First-principles data

| Formula | Symmetry | Case | expt. | Theory | Calculated band gap [eV] |
|---|---|---|---|---|---|
| BaSi | Cmcm | - | - | r2SCAN meta-GGA | 0.00 |
| CaMgPN3 | Cm | superlattice with 1/1 periodicity | - | RS-DDH | 4.58 |
| Fr2ZnF5 | P4/mmm | - | - | r²SCAN+SOC | 0.00 |
| Y6As2TeS3 | C2/m | - | - | HSE06 hybrid DFT | 0.00 |
| PbUV2O9 | P21/c | - | - | HSE06 hybrid DFT | 3.95 |
| zinc-blende mercury selenide | F-43m | - | band gap 0.0 eV (zero-gap material) | HSEsol | 0.00 |
| MgAl2Se4 | R-3m | - | - | HSE06 hybrid DFT | 2.09 |
| YRuPO | P4/nmm | - | - | r2SCAN meta-GGA | 0.00 |
| MgCl2·12H2O | P21/c | - | - | r²SCAN+rVV10 | 5.85 |
| Y4SnCSb | Cmcm | - | - | r2SCAN meta-GGA | 0.00 |
| Ru7Al | P-6m2 | - | - | DFT (PBEsol) | 0.00 |
| VTeS | P3m1 | - | - | HSE06 hybrid DFT | 0.00 |
| Y3Rh4As4 (yttrium rhodium arsenide) | Immm | - | - | r2SCAN meta-GGA | 0.00 |
| MoTeSe | P63mc | - | - | G0W0 with spin-orbit coupling | 1.01 |
| Ba4AmIr3O12 (barium americium iridium oxide) | C2/m | - | - | r2SCAN meta-GGA | 0.06 |
| Ni8OSe15 | Cm | - | - | HSE06 hybrid DFT | 1.21 |